Simulation summary

r2SCAN meta-GGA gives MnCu2Zn (Fm-3m) a Fermi-level density of states of 0.40 per eV per atom.
DFT (PBE) predicts that ZrVW (Cmcm) has a Fermi-level density of states of 1.10 per eV per atom.
r2SCAN meta-GGA predicts that Th2ReOs3 (No. 63) has a Fermi-level density of states of 0.69 per eV per atom.